First-principles data

| Compound | Space group | System | Method | Remark | Result |
|---|---|---|---|---|---|
| Ba2Zr7O16 | R-3 | interstitial O | r2SCAN with HSE06 band edges | further charges may be stable | number of singly occupied orbitals in the +2 charge state 0.00; number of singly occupied orbitals in the 0 charge state 0.00; number of singly occupied orbitals in the -1 charge state 1; number of singly occupied orbitals in the -2 charge state 0.00 |
| orthorhombic HTeO3 | Pna21, no. 33 | N(O) center, at (0.23, 0.0, 0.68), Wyckoff 4a | r2SCAN+rVV10 with HSE06 band edges | - | number of singly occupied orbitals in the +1 charge state 0.00; number of singly occupied orbitals in the 0 charge state 1; number of singly occupied orbitals in the -1 charge state 0.00 |
| Be2SnGeP4 | I-4 | Be vacancy, site 2c at 0 0.5 0.25 | r2SCAN with HSE06 band edges | further charges may be stable | number of singly occupied orbitals in the +2 charge state 0.00; number of singly occupied orbitals in the +1 charge state 1; number of singly occupied orbitals in the -1 charge state 1; number of singly occupied orbitals in the -2 charge state 0.00 |
| orthorhombic PNF2 | Cmc21, no. 36 | C(N) center | r2SCAN+rVV10 with HSE06 band edges | - | number of singly occupied orbitals in the +1 charge state 0.00; number of singly occupied orbitals in the 0 charge state 1; number of singly occupied orbitals in the -1 charge state 0.00 |
| orthorhombic BaGa2Se4 | Cccm, no. 66 | V(Ba) center | r2SCAN+rVV10 with HSE06 band edges | further charges may be stable | number of singly occupied orbitals in the 0 charge state 0.00; number of singly occupied orbitals in the -1 charge state 1; number of singly occupied orbitals in the -2 charge state 0.00 |
| tetragonal Zr2Pt2GaSb | I-42d, no. 122 | V(Sb) center | r2SCAN with HSE06 band edges | further charges may be stable | number of singly occupied orbitals in the +1 charge state 0.00; number of singly occupied orbitals in the 0 charge state 1; number of singly occupied orbitals in the -3 charge state 2 |
| delta′-SrSiO3 | - | V(Si) center, Wyckoff position 4e at (0.16, 0.09, 0.41) | r2SCAN with HSE06 band edges | - | number of singly occupied orbitals in the -4 charge state 0.00 |
| La3CuGeSe7 | P63 | La vacancy | r2SCAN+rVV10 with HSE06 band edges | further charges may be stable | number of singly occupied orbitals in the +1 charge state 0.00; number of singly occupied orbitals in the -2 charge state 1; number of singly occupied orbitals in the -3 charge state 0.00 |
| monoclinic As2TeSe2 | C2/m, no. 12 | Mn(As) center, Wyck. 4i, x/a = 0.3, y/b = 0, z/c = 0.86 | r2SCAN+rVV10 with HSE06 band edges | The perfect crystal gains by a distortion that a defect or a carrier set off in another calculation, so it is probably unstable at 0 K, and these numbers are for the undistorted form | number of singly occupied orbitals in the +1 charge state 3; number of singly occupied orbitals in the 0 charge state 4; number of singly occupied orbitals in the -1 charge state 5 |
| orthorhombic BaZn2Si2O7 | Cmcm, no. 63 | Ni(Zn) center | r2SCAN with HSE06 band edges | - | number of singly occupied orbitals in the +1 charge state 3; number of singly occupied orbitals in the 0 charge state 2; number of singly occupied orbitals in the -1 charge state 1 |
| cubic Zn2Ti3O8 | - | N(O) center, Wyck. 8c, x/a = 0.39, y/b = 0.39, z/c = 0.39 | r2SCAN with HSE06 band edges | further charges may be stable | number of singly occupied orbitals in the +3 charge state 0.00; number of singly occupied orbitals in the +2 charge state 1; number of singly occupied orbitals in the -1 charge state 0.00 |
| double perovskite Ba2MgWO6 | - | V(O) center | r2SCAN with HSE06 band edges | further charges may be stable | number of singly occupied orbitals in the +2 charge state 0.00; number of singly occupied orbitals in the +1 charge state 1 |
| alpha-Al2O3 | - | Na(i) center | r2SCAN with HSE06 band edges | further charges may be stable | number of singly occupied orbitals in the +1 charge state 0.00; number of singly occupied orbitals in the 0 charge state 1 |
| rhombohedral HgInAsSe | R3m, no. 160 | vanadium-on-In substitution | r2SCAN+rVV10 with HSE06 band edges | - | number of singly occupied orbitals in the 0 charge state 2 |
| monoclinic La2ScAlO6 | P21/c, no. 14 | Sc(La) center | r2SCAN with HSE06 band edges | - | number of singly occupied orbitals in the +2 charge state 0.00; number of singly occupied orbitals in the 0 charge state 0.00; number of singly occupied orbitals in the -1 charge state 1 |
| PbSb2O6-type CaSb2O6 | P-31m | Fe on Sb's site | r2SCAN with HSE06 band edges | further charges may be stable | number of singly occupied orbitals in the +1 charge state 4; number of singly occupied orbitals in the 0 charge state 3; number of singly occupied orbitals in the -2 charge state 5 |